Simulation summary

Compound, Space group, Case, Functional, Remark, Result
CsBiMo2O8, Pccm, -, HSE06, -, calculated direct gap Eg^dir 3.55 eV
Ni3AgSi6, R-3m, -, r2SCAN, -, unscreened Drude plasma frequency ħω_p 5.11 eV; lowest bare plasma energy over all polarisations 2.55 eV; lowest-energy plasmon 18.89 eV; αs (opaque sample) 45 %; visible light transmission (VLT) through a 10 nm film 23 %; hyperbolic spectral bandwidth Δ(ħω) 0.00 eV
Ba4PbCl10, R-3m, -, r2SCAN+rVV10, -, dNN(Pb–Cl) 2.96 angstrom; dNN(Ba–Cl) 3.14 angstrom
Gd7Ni2Te2, Imm2, -, r2SCAN, -, formation enthalpy -0.7 eV atom⁻¹
Rb3Se2S, P-62m, temperature: 300, "Boltzmann equation in PET-MAD, on a structure that the potential relaxed and DFT didn't", -, "mean phonon thermal conductivity κph at 300 K from the Peierls-Boltzmann equation with a learned interatomic potential 0.84 W/m-K; κph at 300 K along the most thermally conductive direction, from the BTE using a machine learning potential (MLP) 0.86 W/m-K; min. principal κL (300 K, BTE, MLIP) 0.81 W/m-K; highest-to-lowest directional ratio of lattice thermal conductivity κl at 300 K obtained by solving the BTE with a machine learning potential (MLP) 1.06; isotropic average of κl at 300 K in the absence of isotopic disorder (MLFF-based Boltzmann transport calculation) 0.87 W/m-K; average phonon linewidth as a percentage of frequency at 300 K from a BTE calculation with a machine learning potential (MLP) 5.00 %"
GeN4H10F6, P21/c, -, r2SCAN+rVV10, -, ratio of bulk modulus to shear modulus 1.73; compressional wave velocity 4.49 km s⁻¹; transverse acoustic velocity 2.56 km s⁻¹; average acoustic velocity 2.85 km s⁻¹; θD 429 K; minimum lattice thermal conductivity 1.4 W/m-K
NaFeTiS4, Cm, pressurized to 2.5 GPa, HISS, -, net magnetic moment μ 0.1 μB per atom
Tl3Er3PaS8, R-3m, -, r2SCAN+rVV10, -, splitting between the top valence band and the next same-spin band 1.23 eV
V7P4, C2/m, -, r2SCAN, -, V 3d orbital occupancy per atom 4.1; centre of gravity of the occupied V 3d states with respect to the Fermi energy -2.39 eV; P 3p orbital occupancy per atom 3.7; centre of gravity of the occupied P 3p states with respect to the Fermi energy -5.09 eV
Zr9S2, I41/amd, absolute temperature 300 K, r2SCAN, "metallic, and in good metals electrons carry most of the heat; the lattice part leaves out scattering by electrons, so may be too high", "lattice component of thermal conductivity (κl) 4.4 W/m-K; κ_lat without phonon-isotope scattering 4.5 W/m-K; κL at 100 nm grain size 2.6 W/m-K; lattice thermal diffusivity (D_lat) 2.4 mm²/s; volumetric heat capacity at constant volume 1.85 MJ/(m³ K); anharmonic linewidth/frequency (heat-capacity-weighted, %) 0.79"
CaTiPd2, P4/mmm, -, r2SCAN, -, wavelength of the reflectance dip 410 nm; minimum reflectance of the dip 33 %
amorphous TiO2, -, "In on Ti's site, mean over sites", HSE06, this method missed its lab check; a learned potential made the glass, "vertical defect level above Ev, charge state 0 to -1 2.84 eV; vertical defect level below Ec, charge state 0 to -1 1.40 eV"